DFT results

At the r2SCAN with spin–orbit coupling level, mobile holes (h⁺) in cubic lithium tetrafluoroantimonate (space group P213) (remark: The holes are so heavy that they may hop rather than move in bands, which the calculation assumes) shows a maximum PF/τ at 300 K of 11 ×10¹⁰ W/(m K² s), a maximum PF/τ at 600 K of 10 ×10¹⁰ W/(m K² s) and a maximum PF/τ at 900 K of 10 ×10¹⁰ W/(m K² s).
At the DFT (r2SCAN) level, tetragonal Sc3ZrCu4 (space group P4/mmm) shows an interband imaginary permittivity ε″ at 3 eV of 8.5 and an interband imaginary permittivity ε″ at 5 eV of 7.7.
At the r2SCAN+rVV10 level, orthorhombic AuIn2Te (space group Pmn21) shows a bare intraband plasma frequency ħω_p of 3.48 eV, a minimum Drude plasma frequency over polarization directions of 2.70 eV, a lowest bulk plasmon energy of 12.19 eV, a plasmonic figure of merit −ε′/ε″ at 633 nm of 0.01, a solar energy absorption of an opaque layer of 41 % and a T_vis of a 10 nm film of 19 %.
According to DFT (r2SCAN), hexagonal Cu2HfO3 (space group P-62m) has a D_calc of 7.30 g cm⁻³, a decomposition energy (negative if stable) of 110 meV per atom and a cohesion energy of 5.83 eV atom⁻¹.
At the r2SCAN+rVV10 level, monoclinic KMgInP2 (space group C2/m) shows a ΔE(VB1–VB2) of 0.00 eV.
According to DFT (r2SCAN), monoclinic BaCl2·2H2O (space group P21/c) has a NN O–H separation of 0.97 Å, a NN H–Cl separation of 2.14 Å and a NN Ba–O separation of 2.84 Å.
At the DFT (r2SCAN) level, beta-BaZr(PO4)2 shows a 5p-projected electron count per Ba site in the occupied bands of 6.0, an occupied Ba 5p band center relative to the valence band maximum of -10.28 eV, a 4d-projected electron count per Zr site in the occupied bands of 1.7, an occupied Zr 4d band center relative to the valence band maximum of -4.22 eV, a 3p-projected electron count per P site in the occupied bands of 1.0 and an occupied P 3p band center relative to the valence band maximum of -4.83 eV.
At the PBEsol+DMFT at 300 K with a fixed double counting, paramagnetic level, monoclinic TcOsSb4 (space group P2/m) (double counting: fixed, kelvin: 300) shows a DMFT spectral gap in the paramagnetic state of 0.0 eV, a correlation-induced mass enhancement calculated with DMFT of 1.70, a linear specific-heat coefficient γ (DMFT, per f.u.) of 26.6 mJ/(mol K²), a largest long-lived local moment along one axis in paramagnetic DMFT of 0.50 Bohr magnetons and a largest single-axis instantaneous local moment from dynamical mean-field theory of 1.77 Bohr magnetons.